Calculations on ZnH(OH) (Cmc21) with r2SCAN+rVV10 yield a total magnetic moment of 0.00 μB/formula unit.

With r²SCAN, we obtain for RbPtP (P213) a total magnetic moment of 0.00 μB/formula unit.